DFT results

crystal, space group, case, functional, remark, result, measured
orthorhombic CrTiB4, "Immm, no. 71", -, r2SCAN meta-GGA, -, absorption of a small sphere in water (400 to 700 nm) 16 μm²/μm³; absorption of a small sphere in water (700 to 1350 nm) 4.2 μm²/μm³, -
monoclinic AgSiF5(110) slab, "C2/c, no. 15", "terminated by F over F, from the bulk band edges", r2SCAN meta-GGA, -, surface ionization energy 8.64 eV, -
trigonal Sn3Pb3S4Se2, "P3m1, no. 156", -1% uniaxial strain parallel to [11-20], r2SCAN meta-GGA, -, "uniaxial stress, positive in tension -0.506 GPa", -
orthorhombic AlSr3Sb3, "Pnma, no. 62", -, r²SCAN+rVV10, -, energy above hull 12 meV/atom; cohesive energy 3.63 eV/atom; density 4.67 g/cm³; formation energy with spin-orbit coupling -1.065 eV/atom, AlSr3Sb3 (Cmce): density = 4.58 g/cm³ (theoretical density from unit cell)
monoclinic MgAgKCl4, "P21/m, no. 11", -, r²SCAN+rVV10, -, nearest neighbours (Mg–Cl) 2.31 Å; nearest neighbours (Ag–Cl) 2.59 Å; nearest neighbours (K–Cl) 3.05 Å, -
LiCl, -, "Cl migration by the vacancy mechanism, rock-salt, charge +1", RPA+ on HSE06's orbitals, -, "migration barrier (one hop, over the shortest distance, 3.61 Å) 0.76 eV", -
orthorhombic CoGdB4, "Pbam, no. 55", -, r2SCAN meta-GGA, -, computed band gap 0.00 eV, -
trigonal Ti2CN4, "P-3m1, no. 164", -, BEEF-vdW, -, volume 10.8 Å³/atom, -
trigonal CdMg2O3, "P-3m1, no. 164", -, GGA-PBEsol, doubtful, lattice thermal conductivity along the c axis at 300 K 7.004 W/(m K), -
rhombohedral germanium telluride (11-20)/hexagonal molybdenum ditelluride (0001) stack, -, -, r²SCAN+rVV10, -, work of separation 0.315 J/m²; shortest distance across 3.56 Å; interface dipole 0.0711 eV, -
rhombohedral TaZrC2, "R-3m, no. 166", "wavelength: 633, thickness: 10", GGA-PBEsol, -, least plasma energy over polarisations 5.91 eV; ratio of the second-greatest to the greatest of the three principal plasma energies 0.93; reflectance at 633 nm 26 %; plasmonic quality −ε1/ε2 at 633 nm 0.00; lightness L* 61; redness a* 1, -
triclinic ordered Ga1.25Al0.75O3, "P1, no. 1", -, HSE06 hybrid DFT, -, volume 10.0 Å³/atom, -
InGa2As2Sb, Cm, "(010) surface, 8.4 Å film", GGA-PBEsol, -, computed band gap 0.89 eV, -
α-Al2O3, R-3c, interstitial Cu, r²SCAN with HSE06 band edges, -, transition level above valence band (+3/+2) 1.25 eV; transition level below conduction band (+3/+2) 6.84 eV; transition level above valence band (+2/+1) 2.89 eV; transition level below conduction band (+2/+1) 5.21 eV, -
orthorhombic CoTa5, "Cmmm, no. 65", -, GGA-PBEsol, -, lowest optical phonon at the zone centre (negative if imaginary) 113.3 cm⁻¹, -
orthorhombic CrTi2CN2(010) slab, "Immm, no. 71", 8.3-Å-thick slab, GGA-PBEsol, -, surface energy 1.55 J/m2, -
monoclinic BiMgO5P, "P21/c, no. 14", -, r2SCAN meta-GGA, -, energy above hull 0.0 meV/atom; cohesive energy 5.07 eV/atom; density 5.64 g/cm³; formation energy with spin-orbit coupling -2.311 eV/atom, -
trigonal Pb2RbCsAs2, "P3m1, no. 156", -, r²SCAN+rVV10, -, computed band gap 0.60 eV, -
TaMoS2Te2, -, "W substituting for Ta in a sheet, 1 in 6", r2SCAN meta-GGA, -, lattice constant a 3.451 Å; lattice constant b 5.980 Å; height between the outermost atoms 3.357 Å; mean distance from the doped site to its 3 nearest neighbours 2.408 Å; change in area per atom -0.788 %, -
orthorhombic uranyl oxide, "P212121, no. 19", -, r2SCAN meta-GGA, -, net magnetic moment 0.00 μB/atom, -
CsRbGeCl6, F-43m, -, r²SCAN+rVV10, -, bulk modulus 17 GPa, -
monoclinic V2NiSe6, "C2/m, no. 12", -, r2SCAN meta-GGA, -, computed band gap 0.00 eV, -
orthorhombic InAgCa, "Imm2, no. 44", -, r2SCAN meta-GGA, -, formation energy -0.46 eV/atom, -
Ag4P2S7, C2/c, "interstitial S, in the growth that favours it most", r²SCAN with HSE06 band edges, -, formation energy with Fermi level at valence band top (charge +2) 1.37 eV; formation energy with Fermi level at valence band top (charge +1) 0.51 eV; formation energy with Fermi level at valence band top (charge 0) 1.02 eV; formation energy with Fermi level at valence band top (charge -1) 3.21 eV; formation energy with Fermi level at valence band top (charge -2) 4.98 eV, -